We ran r²SCAN on Sc₄Sb₃Se (Pmm2, No. 25) and found that its energy above hull (E_hull) is 23 meV per atom, its E_coh is 4.57 eV per atom, its DOS(EF) is 0.39 per eV per atom, its bare linear specific-heat coefficient γb is 7.28 mJ/(mol K²), its mass density is 5.23 g/cc and its ΔHf (incl. SOC) is -1.285 eV per atom. When SnTe₂ (Pbca, No. 61) is calculated with r²SCAN+rVV10, the energy above hull (E_hull) is 91 meV per atom, the E_coh is 2.93 eV per atom, the DOS(EF) is 0.17 per eV per atom, the bare linear specific-heat coefficient γb is 1.17 mJ/(mol K²), the mass density is 5.78 g/cc and the ΔHf (incl. SOC) is -0.099 eV per atom. We ran r²SCAN on Ta₂Sn (I4/mmm, No. 139) and found that its energy above hull (E_hull) is 41 meV per atom, its E_coh is 6.43 eV per atom, its DOS(EF) is 0.37 per eV per atom, its bare linear specific-heat coefficient γb is 2.64 mJ/(mol K²), its mass density is 14.03 g/cc and its ΔHf (incl. SOC) is -0.045 eV per atom. When Ba2Pd5B4 (C2/m) is calculated with r²SCAN, the energy above hull (E_hull) is 90 meV per atom, the E_coh is 4.93 eV per atom, the DOS(EF) is 0.30 per eV per atom, the bare linear specific-heat coefficient γb is 7.8 mJ/(mol K²) and the mass density is 7.83 g/cc. We ran r²SCAN on Sr₃Ni₄Sb₄ (I4̄3m, No. 217) and found that its energy above hull (E_hull) is 98 meV per atom, its E_coh is 3.70 eV per atom, its DOS(EF) is 0.58 per eV per atom, its bare linear specific-heat coefficient γb is 15.1 mJ/(mol K²), its mass density is 6.55 g/cc and its ΔHf (incl. SOC) is -0.589 eV per atom. We ran r²SCAN on Sr₃AgZn₃ (C2/m, No. 12) and found that its energy above hull (E_hull) is 23 meV per atom, its E_coh is 2.03 eV per atom, its DOS(EF) is 0.72 per eV per atom, its bare linear specific-heat coefficient γb is 11.83 mJ/(mol K²) and its mass density is 4.74 g/cc. We ran r²SCAN on Hf₂Mn₃Ru (P6₃/mmc, No. 194) and found that its energy above hull (E_hull) is 72 meV per atom, its E_coh is 5.10 eV per atom, its DOS(EF) is 0.84 per eV per atom, its bare linear specific-heat coefficient γb is 11.94 mJ/(mol K²), its mass density is 11.03 g/cc and its ΔHf (incl. SOC) is -0.317 eV per atom. When Mg2Pt5In (Pbam) is calculated with r²SCAN, the energy above hull (E_hull) is 0.0 meV per atom, the E_coh is 5.01 eV per atom, the DOS(EF) is 0.36 per eV per atom, the bare linear specific-heat coefficient γb is 6.80 mJ/(mol K²), the mass density is 14.96 g/cc and the ΔHf (incl. SOC) is -0.698 eV per atom.